Calculated properties

PET-MAD-S 1.6 (machine-learned potential) predicts that Br4Cl2TiTl2 (space group C2/m) has a unit cell volume (Z = 2) of 532.9 Å³.